r2SCAN predicts that the (100) surface of Sc2Pd2Ga in Immm (4.3 Å film) has a γ_surf of 1.52 J m-2.